DFT results

Crystal & Space group & System & Functional & Lowest optical-branch frequency at the BZ center (negative for an imaginary mode) [cm^-1] \\
\hline
tetragonal TiPt$_{2}$In & P4/mmm, #123 & constrained to the ScPt$_{2}$In lattice & PET-MAD-S 1.6 (machine-learned potential) & 41.20 \\